Computed values

| crystal | symmetry | theory | formation energy from the elements [eV atom⁻¹] |
|---|---|---|---|
| Ho2CF2 | P-3m1 | r2SCAN meta-GGA | -2.8 |
| SnZnRh$_{2}$Mg$_{4}$ | P4/mmm, No. 123 | r2SCAN+rVV10 | -0.3 |
| KInH4 | I41/a | r2SCAN+rVV10 | -0.1 |
| Be$_{2}$Tc | P6$_{3}$/mmc, No. 194 | r2SCAN meta-GGA | -0.4 |
| ScAc$_{3}$O$_{6}$ | P2$_{1}$/c, No. 14 | r2SCAN meta-GGA | -3.6 |
| AlCuIr$_{2}$ | P3m1, No. 156 | DFT (PBEsol) | -0.1 |
| stannite-type copper cobalt tin sulfide | - | r2SCAN meta-GGA | -0.5 |
| Ga$_{3}$RuY$_{2}$ | R$\bar{3}$m, No. 166 | r2SCAN meta-GGA | -0.6 |
| Cd$_{3}$AsSe$_{4}$Br | P6$_{3}$mc, No. 186 | r2SCAN+D4 | -0.6 |
| PbY$_{3}$S$_{4}$ | Pm$\bar{3}$m, No. 221 | DFT-LDA | -1.8 |
| PdZrSb | P6$_{3}$mc, No. 186 | r2SCAN meta-GGA | -0.8 |
| cesium hexafluorozirconate (Cs$_{2}$ZrF$_{6}$) | Fm$\bar{3}$m, No. 225 | DFT (PBEsol) | -3.4 |
| Zr$_{2}$GeSiO$_{8}$ | Pmmm, No. 47 | DFT (PBE) | -2.5 |
| MgGe$_{2}$TiO$_{5}$ | P3m1, No. 156 | r2SCAN+rVV10 | -2.0 |
| Zr$_{5}$Si$_{3}$S | P6$_{3}$/mcm, No. 193 | DFT (PBEsol) | -1.1 |
| BaGe5 | Imma | r2SCAN+rVV10 | -0.2 |
| alpha-barium dichromate | - | r2SCAN meta-GGA | -2.2 |
| PbPtF6 | R-3 | r2SCAN+rVV10 | -2.0 |
| K3As7 | R3m | r2SCAN+rVV10 | -0.3 |
| Cu2MgHfSe4 | Pm | r2SCAN meta-GGA | -0.9 |
| CuLu$_{2}$Se$_{3}$Cl | P3m1, No. 156 | r2SCAN+rVV10 | -1.7 |
| CaLiSb | F$\bar{4}$3m, No. 216 | r2SCAN+rVV10 | -1.0 |
| CdAg$_{2}$Se$_{2}$ | P$\bar{3}$m1, No. 164 | r2SCAN+rVV10 | -0.3 |
| K2NiF4-type rubidium tetrafluorozincate | - | r2SCAN+rVV10 | -2.9 |
| NaRb$_{2}$SbCl$_{6}$ | I4/m, No. 87 | r2SCAN+rVV10 | -1.8 |
| AgYSe$_{2}$ | I4$_{1}$/amd, No. 141 | HSEsol | -1.4 |
| YB$_{2}$C | R$\bar{3}$m, No. 166 | r2SCAN meta-GGA | -0.6 |
| Zn$_{3}$RuY$_{2}$ | R$\bar{3}$m, No. 166 | r2SCAN meta-GGA | -0.4 |
| Ca3AgSi5 | P-62m | r2SCAN meta-GGA | -0.5 |
| Tl$_{2}$SeBr$_{6}$ | I4/m, No. 87 | r2SCAN+rVV10 | -0.6 |
| B3N2P | I-4m2 | DFT (PBEsol) | -0.6 |
| Cu$_{2}$Ag$_{3}$Cl$_{5}$ | C2/m, No. 12 | SevenNet-l3i5 (machine-learned potential) | -0.4 |